Calculated properties

compound & space group & system & functional & remark & energy relative to the ferromagnetic start [meV per Fe atom] \\
\hline
CaFeSi2O6 & C2/c & spins alternating (001) planes & DFT (PBEsol) & doubtful: the cells may be in different spin or electronic states, so their differences needn't come from the stated change & 211.1 \\